Formula, Symmetry, Functional, Result
layered perovskite MoSr2O4, -, PBEsol, conventional cell volume (14 atoms) 193.3 Å³
Co2RhTa, P4/mmm, PBE, unit cell volume (4 atoms) 52.15 Å³
AlB2N2P, I-4m2, r²SCAN, cell volume V (12 atoms) 112.2 Å³; volume per atom 9.351 Å³
RuCsClO6, P-1, r²SCAN, cell volume V (18 atoms) 390.4 Å³; volume per atom 21.69 Å³
AuCu3Ca2Ge4, P-4m2, r²SCAN, unit cell volume 179.8 Å³; number of formula units Z 1; volume per atom 17.98 Å³
AlSbI6, P21/m, r2SCAN+rVV10, unit-cell volume (16 atoms) 794.1 Å³
Sc5Au, C2/m, r²SCAN, volume of the conventional unit cell 275.8 Å³; number of formula units Z 2
Co5Ca, P6/mmm, r²SCAN, conventional cell volume 84.18 Å³; number of formula units Z 1